First-principles data

| Crystal | Space group | Case | Theory | Result |
|---|---|---|---|---|
| Ba3Al2P4 | Pnma | at 300 K | r²SCAN+rVV10 | intragranular κ_lat along the a axis (grain size 100 nm) 0.99 W/m·K; lattice thermal conductivity κ_L of an individual 100 nm crystallite along the b axis 1.5 W/m·K; lattice thermal conductivity along the c axis within a single 100 nm grain 0.99 W/m·K |
| rhombohedral Fe3Co3Si2 | No. 160 | - | r²SCAN | average linear coefficient of thermal expansion (CTE) at 100 K 3.4 10⁻⁶/K; average linear coefficient of thermal expansion (CTE) at 200 K 7.1 10⁻⁶/K; average linear coefficient of thermal expansion (CTE) at 300 K 8.4 10⁻⁶/K; average linear coefficient of thermal expansion (CTE) at 400 K 9.0 10⁻⁶/K; average linear coefficient of thermal expansion (CTE) at 500 K 9.3 10⁻⁶/K; average linear coefficient of thermal expansion (CTE) at 700 K 9.6 10⁻⁶/K |
| trigonal NiRhAsO6 | No. 163 | T = 300 K | r²SCAN+U | frequency at 50% cumulative lattice thermal conductivity for 100 nm grains 114 cm^-1; frequency at 90% cumulative lattice thermal conductivity for 100 nm grains 231 cm^-1 |
| monoclinic Ta2Cr4Al3C3 | No. 15 | - | r²SCAN | C 2p PDOS per atom integrated over occupied states 3.2; mean energy of the filled carbon 2p states measured from the Fermi level -5.04 eV |
| triclinic Na2ZrGe2O7 | No. 2 | - | r²SCAN shifted to the HSE06 gap | long-wavelength limit of the optical refractive index n_∞ 1.73; clamped-ion dielectric permittivity ε(∞) 3.00; real refractive index (589 nm) 1.76; double refraction at long wavelengths 0.049; optical anisotropy Δn (589 nm) 0.053; Abbe no. 44 |
| monoclinic Tl2AlCr2Se6 | No. 12 | - | r²SCAN | nearest-neighbour bond length d(Cr–Se) 2.53 angstrom; nearest-neighbour bond length d(Al–Se) 2.54 angstrom; nearest-neighbour bond length d(Tl–Se) 3.18 angstrom |
| triclinic Gd2Cu(SO4)2(TeO3)2 | No. 2 | - | r²SCAN | energy above the convex hull 0.0 meV per atom; crystal binding energy relative to isolated atoms 4.92 eV/atom; crystallographic density D_x 5.34 g cm⁻³; formation enthalpy with spin-orbit coupling -1.955 eV/atom |
| tetragonal Cu2WSe4 (copper tungsten selenide) | No. 111 | - | r²SCAN+rVV10 | theoretical volume deformation potential of the minimum direct band gap 0.38 eV; inverse volume compressibility 23.0 GPa |